First-principles data

compound; symmetry; case; functional; remark; energy relative to the Pmm2 order [meV/atom]
CoRuNi₂; Pmm2; ordered P4mm structure; BEEF-vdW; doubtful: it includes the strain energy of another functional's geometry; 7.151